First-principles data

compound  space group  functional  result
TcRb2Br5F  I4mm  r2SCAN+rVV10  basal-plane hole effective mass 3.2 m_e; c-axis hole mass mh,c 3.0 m_e
GdAsTe  Pnma  r2SCAN+rVV10  a-axis hole effective mass 0.26 m_e; hole mass along the b-axis 0.36 m_e; c-axis hole mass mh,c 1.1 m_e
CsYCdCl6  P312  r2SCAN+rVV10  basal-plane hole effective mass 10 m_e; c-axis hole mass mh,c 14 m_e
lithium copper selenide (Li5CuSe3)  C2/c  r2SCAN meta-GGA  c-axis hole mass mh,c 0.51 m_e; hole mass along the b-axis 1.6 m_e; mh* (⊥ bc plane) 7.8 m_e
ZnSr2SbP  P2_1/m  r2SCAN+rVV10  hole mass along the b-axis 0.099 m_e; hole effective mass at 8° from the c axis 0.66 m_e; valence-band hole effective mass at an angle of 8° to the reciprocal axis a* 0.99 m_e
silver plutonium oxide (Ag2PuO4)  P2/m  r2SCAN meta-GGA  valence-band hole effective mass at an angle of 20° to the reciprocal axis a* 1.1 m_e; hole mass along the b-axis 1.8 m_e; hole effective mass at 20° from the c axis 1.8 m_e
3R-TaSe2  -  r2SCAN+rVV10  basal-plane hole effective mass 0.95 m_e; c-axis hole mass mh,c 7.8 m_e
nickel aluminum chloride (NiAl2Cl8)  C2/c  r2SCAN+U+rVV10  valence-band hole effective mass at an angle of 9° to the reciprocal axis c* 5.5 m_e; hole mass along the b-axis 6.0 m_e; hole eff. mass (9° from a) 9.9 m_e
CrTaO4  Cmmm  r2SCAN+U  c-axis hole mass mh,c 2.0 m_e; hole mass along the b-axis 3.6 m_e; a-axis hole effective mass 4.1 m_e
LiAgTeCl6  P-31c  r2SCAN+rVV10  basal-plane hole effective mass 2.0 m_e; c-axis hole mass mh,c 1.4 m_e
BiOsSe  P21/c  r2SCAN meta-GGA  hole mass along the b-axis 0.77 m_e; mh* at 8° from [101] 0.79 m_e; mh* at 8° from [10−1] 0.90 m_e
BaC2O4  P-1  r2SCAN meta-GGA  mh* at 21° from [10−1] 1.5 m_e; hole mass 18° off the (010) normal 5.7 m_e; mh* at 19° from [1−11] 14 m_e
MoK2O2S2  C2/c  r2SCAN+rVV10  c-axis hole mass mh,c 1.1 m_e; hole mass along the b-axis 1.4 m_e
lithium cerium chloride (Li2CeCl6)  P-31c  r2SCAN+rVV10  basal-plane hole effective mass 15 m_e; c-axis hole mass mh,c 1.8 m_e
BiH4Cl  P2_1/m  r2SCAN+rVV10  hole mass along the b-axis 0.17 m_e; a-axis hole effective mass 0.66 m_e; out-of-plane hole effective mass (⊥ ab) 36 m_e
ordered Mg0.5Cd0.5Se0.5S0.5  P3m1  r2SCAN+rVV10  basal-plane hole effective mass 1.5 m_e; c-axis hole mass mh,c 2.1 m_e
C4H16CoN11O3  C2/c  r2SCAN+rVV10  hole effective mass along [101] 2.6 m_e
Cu3P8S6Cl3  Pnma  r2SCAN meta-GGA  hole mass along the b-axis 0.97 m_e; c-axis hole mass mh,c 2.1 m_e; a-axis hole effective mass 2.3 m_e
Cs2RbSb2Br9  P-3m1  r2SCAN+rVV10  basal-plane hole effective mass 2.1 m_e; c-axis hole mass mh,c 0.44 m_e
CuTb2Ge4O12  P-1  r2SCAN meta-GGA  mh* at 16° from [1−11] 5.1 m_e; mh* at 20° from [11−1] 16 m_e
Ga2Se2S  Cc  r2SCAN meta-GGA  hole effective mass at 11° from the c axis 0.42 m_e; valence-band hole effective mass at an angle of 11° to the reciprocal axis a* 2.3 m_e; hole mass along the b-axis 6.1 m_e
SrTe2F11  Ibam  r2SCAN meta-GGA  hole mass along the b-axis 3.1 m_e; a-axis hole effective mass 4.2 m_e
sodium copper magnesium sulfide (NaCuMgS2)  P2/c  r2SCAN meta-GGA  mh* at 6° from [101] 0.99 m_e; hole mass along the b-axis 1.5 m_e; mh* at 7° from [10−1] 2.9 m_e
CsCuHgSe2  Cmme  r2SCAN+rVV10  hole mass along the b-axis 0.68 m_e; c-axis hole mass mh,c 1.3 m_e; a-axis hole effective mass 1.4 m_e
C2H9Cl2N5  P2_1/c  r2SCAN+rVV10  valence-band hole effective mass at an angle of 2° to the reciprocal axis c* 12 m_e; hole eff. mass (2° from a) 42 m_e
barium palladium tantalum oxide (Ba4PdTaO8)  Cmmm  r2SCAN meta-GGA  c-axis hole mass mh,c 0.62 m_e; a-axis hole effective mass 0.64 m_e
AgHBr3  P-1  r2SCAN+rVV10  hole effective mass mh* at 4° from [010] 0.70 m_e; hole eff. mass (11° from a) 6.0 m_e; valence-band hole effective mass at an angle of 10° to the reciprocal axis c* 32 m_e
cesium terbium holmium sulfide (Cs2TbHoS4)  P-3m1  r2SCAN+rVV10  basal-plane hole effective mass 0.87 m_e; c-axis hole mass mh,c 12 m_e
CuCoP2O8  P2_1/m  r2SCAN+U  hole mass along the b-axis 2.3 m_e; hole effective mass along [10−1] 36 m_e
HgKBr2Cl  P2_1/m  r2SCAN+rVV10  hole mass along the b-axis 2.0 m_e; valence-band hole effective mass at an angle of 12° to the reciprocal axis c* 2.0 m_e; hole eff. mass (12° from a) 3.5 m_e
silver chromium zirconium sulfide (AgCrZrS4)  Imma  r2SCAN meta-GGA  a-axis hole effective mass 0.90 m_e; c-axis hole mass mh,c 1.0 m_e; hole mass along the b-axis 1.1 m_e
Ag2RbPSe3S  Cm  r2SCAN+rVV10  hole mass along the b-axis 0.45 m_e; valence-band hole effective mass at an angle of 21° to the reciprocal axis c* 0.52 m_e; hole effective mass along [10−1] 0.65 m_e